crystal & symmetry & theory & result \\
\hline
Al$_3$W$_4$Zr$_2$C$_3$ & C2/c & r²SCAN & electronic density of states N(E$_F$) with SO coupling 0.43 per eV per atom; cohesive energy per atom with spin-orbit coupling (SOC) 6.66 eV per atom \\
Ca2Ir2Zn & C2/c & r²SCAN & electronic density of states N(E$_F$) with SO coupling 0.56 per eV per atom; cohesive energy per atom with spin-orbit coupling (SOC) 4.12 eV per atom \\
Pt$_2$O$_3$ & Cmmm & r²SCAN & electronic density of states N(E$_F$) with SO coupling 0.35 per eV per atom; cohesive energy per atom with spin-orbit coupling (SOC) 4.24 eV per atom \\
SnRh$_6$Sc$_5$ & Immm & r²SCAN & electronic density of states N(E$_F$) with SO coupling 0.43 per eV per atom \\
Ba4Bi3NiO12 & Im-3m & r²SCAN+U & electronic density of states N(E$_F$) with SO coupling 0.08 per eV per atom \\
AuAg$_2$PdMg$_4$ & R$\bar{3}$m & r²SCAN & electronic density of states N(E$_F$) with SO coupling 0.25 per eV per atom \\
Zn$_2$FeHf$_3$ & Cmmm & r²SCAN & electronic density of states N(E$_F$) with SO coupling 0.54 per eV per atom; cohesive energy per atom with spin-orbit coupling (SOC) 4.48 eV per atom \\
Y2InSn & P21/m & r²SCAN & electronic density of states N(E$_F$) with SO coupling 0.68 per eV per atom \\